First-principles data

formula; symmetry; theory; result
HfZr3S8; C2/m; PBEsol; cell volume V (24 atoms) 441.0 Å³
monoclinic Co₂Fe₃Ga; #12; PBEsol; cell volume V (12 atoms) 134.4 Å³
LaPdAs; P63/mmc; SevenNet-l3i5 (machine-learned potential); "cell volume V 136.4 Å³; number of atoms in the cell 6"
trigonal AlCrV; #164; r²SCAN; cell volume V (Z = 2) 85.32 Å³